Within DFT-HSE06, Ba₄B₁₁O₂₀F in Cmc2₁ is found to have a ΔHf of -2.8 eV per atom.
CaLaAl in C2/m was studied in DFT-r2SCAN, where its ΔHf equals -0.3 eV per atom.